DFT results

With PBEsol, we obtain for MnNi$_{5}$ [Amm2, no. 38] a unit cell volume of 127.2 Å³ and a number of formula units Z of 2.
With r2SCAN, we obtain for Sc$_{2}$WC$_{2}$ [C2/c, no. 15] a unit cell volume of 279.6 Å³, a number of atoms in the cell of 20 and a volume per atom of 13.98 Å³.
With CHGNet 0.3.0 (machine-learned potential), we obtain for NaLiClI [R3m] a unit cell volume (hexagonal axes) of 302.7 Å³ and a number of atoms in the cell of 12.
With B3LYP, we obtain for K$_{4}$Ge(P$_{2}$S$_{6}$)$_{2}$ [C2/c, no. 15] (remark: it relaxed far from the starting structure) a unit cell volume (84 atoms) of 2719 Å³.
With r2SCAN+U, we obtain for perovskite CdVO$_{3}$ [Pnma, no. 62] a unit cell volume of 213.4 Å³, a number of atoms in the cell of 20 and a volume per atom of 10.67 Å³.
Calculations on BaRuGa3 [Pm-3m, No. 221] with r2SCAN yield a unit cell volume (Z = 1) of 112.9 Å³.
Calculations on CdZn [Pm$\bar{3}$m, no. 221] with HSE06 yield a unit cell volume of 38.02 Å³ and a number of atoms in the cell of 2.
Calculations on Co$_{3}$Se$_{4}$O$_{10}$Cl$_{2}$ [C2/m, no. 12] with r2SCAN+rVV10 yield a unit cell volume of 546.4 Å³ and a number of atoms in the cell of 38.
Calculations on HfSe$_{2}$ [P6$_{3}$/mmc, no. 194] with PBE+D3(BJ) yield a unit cell volume (6 atoms) of 145.0 Å³.
With r2SCAN, we obtain for CaRuSiSe$_{5}$ [Pc, no. 7] a unit cell volume of 1980 Å³ and a number of formula units Z of 10.
Calculations on MgNb$_{2}$N$_{4}$ [P4$_{1}$22, no. 91] with r2SCAN yield a unit cell volume (Z = 4) of 330.4 Å³.
With r2SCAN+rVV10, we obtain for KTl2VO4 [P-1] a unit cell volume of 305.9 Å³ and a number of atoms in the cell of 16.
Calculations on LaSc$_{2}$Ga$_{2}$ [I4/mmm, no. 139] with r2SCAN+SOC yield a unit cell volume (10 atoms) of 242.0 Å³.
With r2SCAN, we obtain for HfZrN$_{2}$ [P6$_{3}$/mmc, no. 194] a unit cell volume of 95.06 Å³, a number of atoms in the cell of 8 and a volume per atom of 11.88 Å³.
With mBEEF, we obtain for BaSrNiSbO$_{6}$ [F$\bar{4}$3m, no. 216] a unit cell volume (40 atoms) of 504.8 Å³.
With r2SCAN+rVV10, we obtain for Zr$_{2}$AuSb$_{3}$ [P$\bar{4}$m2, no. 115] a unit cell volume (6 atoms) of 153.7 Å³.